First-principles data

Ag2GaBO4 (I-4) | DFT-r2SCAN | vibrational entropy at 50 K 25.6 J/(mol K) | vibrational entropy at 100 K 66.4 J/(mol K) | vibrational entropy at 200 K 132.8 J/(mol K) | vibrational entropy at 298 K 185.6 J/(mol K) | vibrational entropy at 600 K 300.0 J/(mol K) | vibrational entropy at 1000 K 396.0 J/(mol K)
La2MnO6 (C2/c) | r2SCAN+U | vibrational entropy at 50 K 16.2 J/(mol K) | vibrational entropy at 100 K 59.4 J/(mol K) | vibrational entropy at 200 K 141.3 J/(mol K) | vibrational entropy at 298 K 206.1 J/(mol K) | vibrational entropy at 600 K 342.0 J/(mol K) | vibrational entropy at 1000 K 450.9 J/(mol K)
inverse weberite MnGaF5·2H2O | r2SCAN+U | vibrational entropy at 50 K 20 J/(mol K) | vibrational entropy at 100 K 68 J/(mol K) | vibrational entropy at 200 K 165 J/(mol K) | vibrational entropy at 298 K 246 J/(mol K) | vibrational entropy at 600 K 417 J/(mol K) | vibrational entropy at 1000 K 558 J/(mol K)
VO2 (Pnma) | r2SCAN+U | vibrational entropy at 50 K 3.0 J/(mol K) | vibrational entropy at 100 K 11.7 J/(mol K) | vibrational entropy at 200 K 32.4 J/(mol K) | vibrational entropy at 298 K 51.3 J/(mol K) | vibrational entropy at 600 K 94.2 J/(mol K) | vibrational entropy at 1000 K 130.2 J/(mol K); vs experiment: VO2 (α): standard entropy 12.32 cal/(mol K) (298 K)
BaZn(SO4)2 (P-3) | DFT-r2SCAN | vibrational entropy at 50 K 22 J/(mol K) | vibrational entropy at 100 K 74 J/(mol K) | vibrational entropy at 200 K 166 J/(mol K) | vibrational entropy at 298 K 239 J/(mol K) | vibrational entropy at 600 K 400 J/(mol K) | vibrational entropy at 1000 K 539 J/(mol K)
palmierite-type Ba3V2O8 | DFT-r2SCAN | vibrational entropy at 50 K 42 J/(mol K) | vibrational entropy at 100 K 117 J/(mol K) | vibrational entropy at 200 K 243 J/(mol K) | vibrational entropy at 298 K 337 J/(mol K) | vibrational entropy at 600 K 533 J/(mol K) | vibrational entropy at 1000 K 690 J/(mol K)
AlB12C2 (Cm) | DFT-r2SCAN | vibrational entropy at 50 K 0 J/(mol K) | vibrational entropy at 100 K 8 J/(mol K) | vibrational entropy at 200 K 40 J/(mol K) | vibrational entropy at 298 K 92 J/(mol K) | vibrational entropy at 600 K 258 J/(mol K) | vibrational entropy at 1000 K 422 J/(mol K)
RbTlO2 (R-3m) | DFT-r2SCAN | vibrational entropy at 50 K 16.0 J/(mol K) | vibrational entropy at 100 K 44.4 J/(mol K) | vibrational entropy at 200 K 91.2 J/(mol K) | vibrational entropy at 298 K 125.2 J/(mol K) | vibrational entropy at 600 K 190.8 J/(mol K) | vibrational entropy at 1000 K 240.8 J/(mol K)
Ti3Zn3O (Fd-3m) | DFT-r2SCAN | vibrational entropy at 50 K 9.8 J/(mol K) | vibrational entropy at 100 K 47.6 J/(mol K) | vibrational entropy at 200 K 125.3 J/(mol K) | vibrational entropy at 298 K 184.1 J/(mol K) | vibrational entropy at 600 K 298.2 J/(mol K) | vibrational entropy at 1000 K 385.7 J/(mol K)
Bi5Ga3Cl12 (R-3c) | r2SCAN+rVV10 | vibrational entropy at 50 K 206 J/(mol K) | vibrational entropy at 100 K 414 J/(mol K) | vibrational entropy at 200 K 694 J/(mol K) | vibrational entropy at 298 K 876 J/(mol K) | vibrational entropy at 600 K 1212 J/(mol K) | vibrational entropy at 1000 K 1464 J/(mol K)
BaMgPF (P4/nmm) | DFT-r2SCAN | vibrational entropy at 50 K 11.2 J/(mol K) | vibrational entropy at 100 K 36.8 J/(mol K) | vibrational entropy at 200 K 84.4 J/(mol K) | vibrational entropy at 298 K 119.2 J/(mol K) | vibrational entropy at 600 K 185.6 J/(mol K) | vibrational entropy at 1000 K 236.0 J/(mol K)
EuBr2 (P4/n) | r2SCAN+rVV10 | vibrational entropy at 50 K 27.6 J/(mol K) | vibrational entropy at 100 K 65.4 J/(mol K) | vibrational entropy at 200 K 113.1 J/(mol K) | vibrational entropy at 298 K 141.9 J/(mol K) | vibrational entropy at 600 K 193.8 J/(mol K) | vibrational entropy at 1000 K 231.9 J/(mol K); vs experiment: standard entropy 168 J/(mol K) (tetragonal)
CuTaO3 (C2/m) | DFT-r2SCAN | vibrational entropy at 50 K 13.0 J/(mol K) | vibrational entropy at 100 K 37.5 J/(mol K) | vibrational entropy at 200 K 81.5 J/(mol K) | vibrational entropy at 298 K 117.0 J/(mol K) | vibrational entropy at 600 K 192.0 J/(mol K) | vibrational entropy at 1000 K 252.5 J/(mol K)
FeVMoO7 (P-1) | r2SCAN+U | vibrational entropy at 50 K 19 J/(mol K) | vibrational entropy at 100 K 59 J/(mol K) | vibrational entropy at 200 K 140 J/(mol K) | vibrational entropy at 298 K 206 J/(mol K) | vibrational entropy at 600 K 350 J/(mol K) | vibrational entropy at 1000 K 470 J/(mol K)
LiAlAs2O7 (C2) | DFT-r2SCAN | vibrational entropy at 100 K 37 J/(mol K) | vibrational entropy at 200 K 110 J/(mol K) | vibrational entropy at 298 K 177 J/(mol K) | vibrational entropy at 600 K 330 J/(mol K) | vibrational entropy at 1000 K 461 J/(mol K)
MgHgSe2 (Pmn2_1) | r2SCAN+rVV10 | vibrational entropy at 50 K 37.2 J/(mol K) | vibrational entropy at 100 K 74.8 J/(mol K) | vibrational entropy at 200 K 130.0 J/(mol K) | vibrational entropy at 298 K 166.8 J/(mol K) | vibrational entropy at 600 K 234.4 J/(mol K) | vibrational entropy at 1000 K 284.8 J/(mol K)
YAgGe (F-43m) | DFT-r2SCAN | vibrational entropy at 50 K 15.3 J/(mol K) | vibrational entropy at 100 K 44.4 J/(mol K) | vibrational entropy at 200 K 87.9 J/(mol K) | vibrational entropy at 298 K 116.1 J/(mol K) | vibrational entropy at 600 K 167.4 J/(mol K) | vibrational entropy at 1000 K 205.2 J/(mol K)
Al2Se3 (Cc) | r2SCAN+rVV10 | vibrational entropy at 50 K 19.0 J/(mol K) | vibrational entropy at 100 K 54.5 J/(mol K) | vibrational entropy at 200 K 112.5 J/(mol K) | vibrational entropy at 298 K 155.0 J/(mol K) | vibrational entropy at 600 K 237.0 J/(mol K) | vibrational entropy at 1000 K 299.5 J/(mol K); vs experiment: standard entropy 154.8 J/(mol K) (monoclinic, 298.15 K)
LiInMo2O8 (C2/c) | DFT-r2SCAN | vibrational entropy at 50 K 12 J/(mol K) | vibrational entropy at 100 K 49 J/(mol K) | vibrational entropy at 200 K 140 J/(mol K) | vibrational entropy at 298 K 220 J/(mol K) | vibrational entropy at 600 K 395 J/(mol K) | vibrational entropy at 1000 K 540 J/(mol K)
Na2CuP (Cmcm) | DFT-r2SCAN | vibrational entropy at 50 K 12.0 J/(mol K) | vibrational entropy at 100 K 43.6 J/(mol K) | vibrational entropy at 200 K 96.0 J/(mol K) | vibrational entropy at 298 K 132.0 J/(mol K) | vibrational entropy at 600 K 199.6 J/(mol K) | vibrational entropy at 1000 K 250.0 J/(mol K)
Sr2CuO2I2 (I4/mmm) | r2SCAN+rVV10 | vibrational entropy at 50 K 30.1 J/(mol K) | vibrational entropy at 100 K 86.8 J/(mol K) | vibrational entropy at 200 K 175.0 J/(mol K) | vibrational entropy at 298 K 236.6 J/(mol K) | vibrational entropy at 600 K 352.8 J/(mol K) | vibrational entropy at 1000 K 441.0 J/(mol K)
pyrochlore Tb2Sn2O7 | DFT-r2SCAN | vibrational entropy at 50 K 16 J/(mol K) | vibrational entropy at 100 K 59 J/(mol K) | vibrational entropy at 200 K 151 J/(mol K) | vibrational entropy at 298 K 228 J/(mol K) | vibrational entropy at 600 K 394 J/(mol K) | vibrational entropy at 1000 K 528 J/(mol K)
Ba4CoRe2O12 (R-3m) | r2SCAN+U | vibrational entropy at 50 K 42 J/(mol K) | vibrational entropy at 100 K 139 J/(mol K) | vibrational entropy at 200 K 315 J/(mol K) | vibrational entropy at 298 K 454 J/(mol K) | vibrational entropy at 600 K 745 J/(mol K) | vibrational entropy at 1000 K 977 J/(mol K)
HfZrGe2O8 (I-4m2) | DFT-r2SCAN | vibrational entropy at 50 K 10 J/(mol K) | vibrational entropy at 100 K 46 J/(mol K) | vibrational entropy at 200 K 136 J/(mol K) | vibrational entropy at 298 K 214 J/(mol K) | vibrational entropy at 600 K 386 J/(mol K) | vibrational entropy at 1000 K 530 J/(mol K)